Computed values

zinc-blende GaN was studied in DFT-PBEsol, where its volume of the conventional unit cell (8 atoms) equals 90.92 Å³.

Within DFT-PBEsol, TaTi₃V₆W₂ (#160) is found to have a cell volume V (hexagonal axes, Z = 3) of 540.2 Å³.

NaZn25S25Cl (R3) was studied in DFT-r2SCAN, where its unit cell volume (hexagonal axes) equals 3098 Å³, its number of atoms in the cell equals 156 and its volume per atom equals 19.86 Å³.

Ba3Pd7C2 (R-3m) was studied in DFT-r2SCAN, where its volume of the conventional unit cell (hexagonal axes) equals 669.6 Å³, its number of atoms in the cell equals 36 and its volume per atom equals 18.60 Å³.